Calculated properties

Calculations on Cd2Pd6B in Fm-3m with PBEsol yield a Hill-averaged Poisson ratio of 0.360, a longitudinal wave velocity of the polycrystalline aggregate of 4.690 km/s, a transverse elastic wave velocity in the polycrystal of 2.193 km/s and an elastic Debye temperature θD of 300.1 K.
Calculations on PtNiV6 in Pm-3, cubic with HSE06 yield a Hill-averaged Poisson ratio of 0.291, a longitudinal wave velocity of the polycrystalline aggregate of 6.586 km/s, a transverse elastic wave velocity in the polycrystal of 3.576 km/s and an elastic Debye temperature θD of 506.2 K.
With PBEsol+D3(BJ)-ATM, we obtain for SnMgF6 in Fm-3m, cubic a Hill-averaged Poisson ratio of 0.290, a longitudinal wave velocity of the polycrystalline aggregate of 6.112 km/s, a transverse elastic wave velocity in the polycrystal of 3.322 km/s and an elastic Debye temperature θD of 444.2 K.